formula  space group  system  functional  remark  result  lab value
NiCdF4  Cmmm  -  r2SCAN+rVV10  -  maximum site-projected spin moment 1.766 μB  -
AlGaLa  P-6m2  -  r2SCAN  -  (ρλ)_max (worst transport axis) 22.3 ×10⁻¹⁶ Ω m²  -
orthorhombic TiBaO3  -  -  LDA+U  -  computed bandgap 2.64 eV  TiBaO3 (perovskite, P4mm): band gap 3.3 eV (approximate)
VRaLiF6  C2  -  r2SCAN+U  -  mean V spin magnetic moment including the spin polarization it induces 2 μB  -
Al3Ni12Zr  P4/mmm  -  r2SCAN  -  electronic density of states at the Fermi level N(E_F) 0.57 per eV per atom  -
Li4GeRuO6  C2  -  r2SCAN  -  width of the fully spin-polarized energy window below the VBM 0.67 eV; energy separation between the spin-up and spin-down conduction band minima 2.32 eV  -
Sr2Mg2SiGe  Pmc21  -  LDA  -  average volume per atom 24.1 A^3/atom  -
BiCa  P63/mmc  +1.6% isotropic strain within the (0001) plane  PBEsol  doubtful  strain energy 4.369 meV per atom  -
Pt4PdCa2Ge3  P-4m2  -  r2SCAN  -  bandgap calculated with spin–orbit coupling (SOC) 0.00 eV  -
AgCa4Sr3  P4/mmm  -  r2SCAN  -  atomization energy per atom 2.12 eV per atom; ρ 2.58 g/cm^3  -
tetragonal CoLa2O4  I4/mmm  -  r2SCAN+U  -  average electron effective mass 0.58 m_0  -
orthorhombic perovskite YLaO3(100) slab  -  film thickness 6.0 Å  PBEsol  -  VBM depth below vacuum 5.20 eV  -